[r2SCAN, harmonic] La6Sn3O2 (space group I4/mmm): r2SCAN ratio of the top to the bottom of the first phonon gap (1 if gapless) = 1.41, DFT-r2SCAN zero point energy = 24.2 meV atom⁻¹, vibrational contribution to the entropy at 298 K using the r²SCAN functional = 452 J/(mol K)